Simulation summary

## film of orthorhombic Ni3B(010) on rhombohedral Sb2Te3(0001)
r2SCAN+rVV10 results
remark: this method failed a lab check: work of separation
interfacial work of separation: 2.48 J/m^2